Computed values

* CaO2 in Pna21: r2SCAN vibrational frequency with the highest IR intensity 302 cm⁻¹, IR intensity of the most intense mode 167 km/mol, total integrated IR intensity 975 km/mol, ω_LO,max 888 cm⁻¹